{"compound": "Ta3Mo", "space_group": "Fm-3m", "system": "(110) surface, 4.6 Å film", "method": "PBEsol+DMFT", "Sommerfeld coefficient [mJ/(mol K²)]": 14.840}
{"compound": "YNi2Al3", "space_group": "#191", "method": "DFT-r2SCAN", "constant-volume heat capacity (Cv, 50 K) [J/(mol K)]": 23.4, "constant-volume heat capacity (Cv, 100 K) [J/(mol K)]": 72.6, "constant-volume heat capacity (Cv, 200 K) [J/(mol K)]": 119.4, "constant-volume heat capacity (Cv, 298 K) [J/(mol K)]": 134.4, "constant-volume heat capacity (Cv, 600 K) [J/(mol K)]": 145.8, "constant-volume heat capacity (Cv, 1000 K) [J/(mol K)]": 148.2}
{"compound": "Nb4AuC2O", "space_group": "#187", "method": "DFT-r2SCAN", "distance to the convex hull [meV/atom]": 87, "atomization energy per atom [eV per atom]": 6.79, "N(E_F) [per eV per atom]": 0.38, "bare electronic specific heat coefficient γ [mJ/(mol K²)]": 7.20, "theoretical density [g/cm3]": 9.53, "spin-orbit-corrected formation energy per atom [eV per atom]": -0.895}
{"compound": "PdPtIn2", "space_group": "#123", "method": "DFT-r2SCAN", "distance to the convex hull [meV/atom]": 82, "atomization energy per atom [eV per atom]": 4.17, "N(E_F) [per eV per atom]": 0.32, "bare electronic specific heat coefficient γ [mJ/(mol K²)]": 2.96, "theoretical density [g/cm3]": 12.56, "spin-orbit-corrected formation energy per atom [eV per atom]": -0.500}
{"compound": "CsCl-type RhZn", "method": "r2SCAN, harmonic, at constant volume", "harmonic heat capacity C_V at 298 K (r2SCAN) [J/(mol K)]": 47.0}
{"compound": "Fe3ZnAl4", "space_group": "#123", "method": "DFT-r2SCAN", "distance to the convex hull [meV/atom]": 56, "atomization energy per atom [eV per atom]": 3.89, "N(E_F) [per eV per atom]": 0.45, "bare electronic specific heat coefficient γ [mJ/(mol K²)]": 8.40, "theoretical density [g/cm3]": 5.39}
{"compound": "VW2Cr", "space_group": "#123", "method": "DFT-r2SCAN", "distance to the convex hull [meV/atom]": 85, "atomization energy per atom [eV per atom]": 6.01, "N(E_F) [per eV per atom]": 0.45, "bare electronic specific heat coefficient γ [mJ/(mol K²)]": 4.24, "theoretical density [g/cm3]": 13.92, "spin-orbit-corrected formation energy per atom [eV per atom]": 0.020}
{"compound": "Ba2AgSbO6", "space_group": "#87", "method": "DFT-r2SCAN", "constant-volume heat capacity (Cv, 50 K) [J/(mol K)]": 49, "constant-volume heat capacity (Cv, 100 K) [J/(mol K)]": 111, "constant-volume heat capacity (Cv, 200 K) [J/(mol K)]": 177, "constant-volume heat capacity (Cv, 298 K) [J/(mol K)]": 208, "constant-volume heat capacity (Cv, 600 K) [J/(mol K)]": 237, "constant-volume heat capacity (Cv, 1000 K) [J/(mol K)]": 245}